DFT results

## C₁₄H₁₀Cl₂N₂ [No. 14]
r2SCAN+rVV10 results
per-atom electron population of the occupied Cl(3p) states: 5.1
centroid of the occupied Cl 3p PDOS (E_VBM = 0): -3.54 eV

## V₄Ru₄Ni₅(100) surface [No. 87], slab thickness = 9.2 Å
DFT (r2SCAN) results
E_vac − E_F: 4.3 eV

## KHgP₃O₉ [No. 19]
DFT (r2SCAN) results
m*_h,a: 4.3 m_0
hole eff. mass (c direction): 19 m_0
hole effective mass along b: 31 m_0

## Tl2Cr2O7 [P-1]
r2SCAN shifted to the HSE06 gap results
refractive index in the long-wavelength limit: 2.22
high-frequency dielectric constant: 4.92
refractive index at 589 nm: 2.36
optical birefringence (λ → ∞): 0.156
Δn(589 nm): 0.215
Abbe number (ν_d): 10

## BiAsO₄ [No. 88]
DFT (r2SCAN) results
high-frequency dielectric constant: 4.97
ε_ionic: 28.3
n: 2.23
optical birefringence: 0.037
electronic zero-frequency reflectivity R(0): 0.145
α_el: 10.3 Å³ per formula unit
measured: refractive index = 2.2 (β, at 589 nm, only one index listed)

## SrMgO₄ [No. 5]
DFT (r2SCAN) results
remark: without LO-TO splitting
highest phonon wavenumber at q = 0 (without LO–TO splitting): 875 cm-1

## C₁₃H₁₃NO₃S [No. 4]
r2SCAN+rVV10 results
main component V_zz of the EFG tensor at N: -9.61 ×10²¹ V/m²
EFG asymmetry parameter η at the N site: 0.33
unsigned quadrupole coupling constant (QCC) of N: 4.75 MHz
position of the highest-frequency peak in the nitrogen NQR spectrum: 3.95 MHz
main component V_zz of the EFG tensor at S: 2.36 ×10²¹ V/m²
EFG asymmetry parameter η at the S site: 0.35

## SiTe₂(0001)/GeSb₂Te₄(0001) interface, fit 2
r2SCAN+rVV10 results
minimum interfacial distance: 3.78 angstrom
interface dipole (ID): 0.0401 eV

## Rb₂Au₂HfS₄ [No. 21]
TPSS results
remark: doubtful: it includes the strain energy of another functional's geometry
ΔH_f: -0.9 eV atom⁻¹

## MgHg₂CdS₄(001) surface [No. 121], half a layer of Hg termination above 2 S, from the bulk band edges
r2SCAN+rVV10 results
surface IP: 6.0 eV

## CuMoTeO6 [P21212]
r2SCAN+U+rVV10 results
main component V_zz of the EFG tensor at Cu: -20.9 ×10²¹ V/m²
EFG asymmetry parameter η at the Cu site: 0.05
unsigned quadrupole coupling constant (QCC) of Cu: 111 MHz
position of the highest-frequency peak in the copper NQR spectrum: 55.6 MHz
main component V_zz of the EFG tensor at Mo: -9.90 ×10²¹ V/m²
EFG asymmetry parameter η at the Mo site: 0.59

## Ti₄Co₂Ni₃ [No. 12]
DFT (r2SCAN) results
DOS(E_F): 0.66 per eV per atom